First-principles data

According to HSE06@PBE, AlBAs2 (space group P-4m2) (+1% biaxial strain in the (001) plane) has a computed bandgap of 1.37 eV.

According to hybrid DFT (HSE06), KIrS2O8 (space group C2/m) has a computed bandgap of 3.73 eV.